SCAN+rVV10 run on rhombohedral Bi2O3 (bismuth oxide) (R-3c, no. 167) finished: volume of the conventional unit cell (hexagonal axes) = 473.8 Å³, number of atoms in the cell = 30, volume per atom = 15.79 Å³
r2SCAN meta-GGA run on tetragonal MgMn5As4 (magnesium manganese arsenide) (P-4m2, no. 115) finished: volume of the conventional unit cell (Z = 2) = 423.8 Å³
DFT (PBEsol) run on trigonal SnCSi (P3m1, no. 156) finished: volume of the conventional unit cell (Z = 2) = 103.3 Å³
HSEsol run on tetragonal MgCd4Te5 (magnesium cadmium telluride) (I-4m2, no. 119) finished: volume of the conventional unit cell (20 atoms) = 676.2 Å³
HSE06 hybrid DFT run on tetragonal Sc-Pt-Ag compound ScPt6Ag (P4/mmm, no. 123) finished: volume of the conventional unit cell (Z = 1) = 124.8 Å³, volume per atom = 15.61 Å³
DFT (PBE) run on orthorhombic ScRuSb (scandium ruthenium antimonide) (Pnma, no. 62) finished: volume of the conventional unit cell = 232.6 Å³, number of atoms in the cell = 12
r2SCAN meta-GGA run on UTiB4 (P6/mmm) finished: volume of the conventional unit cell = 58.80 Å³, number of atoms in the cell = 6
r2SCAN meta-GGA run on orthorhombic Hf-V-Al-In compound HfV2Al2In2 (Imm2, no. 44) finished: volume of the conventional unit cell = 242.8 Å³, number of formula units Z = 2